HSE06 + spin-orbit coupling run on interface of In0.1875Al0.0625Ga0.75Sb with Al0.5In0.5Sb, (110) orientation, at the in-plane lattice constant of In0.375Al0.625Sb finished: CBO (Al0.5In0.5Sb relative to In0.1875Al0.0625Ga0.75Sb) = 0.654 eV, VBO (In0.1875Al0.0625Ga0.75Sb relative to Al0.5In0.5Sb) = 0.212 eV, theoretical band gap Eg of In0.1875Al0.0625Ga0.75Sb = 0.170 eV, theoretical band gap Eg of Al0.5In0.5Sb = 1.04 eV
r2SCAN+rVV10 run on RbSbP2S6 [P2_1, #4] finished: convex hull distance ΔE_hull = 0.0 meV per atom, crystal binding energy relative to isolated atoms = 3.51 eV atom⁻¹, ρ_calc = 3.02 g cm⁻³, formation energy with SOC = -0.588 eV atom⁻¹